First-principles data

Q: What does RPBE give for Cr5Ge3 (I4/mcm)?
A: The spin moment at the Cr site is 2.15 Bohr magnetons.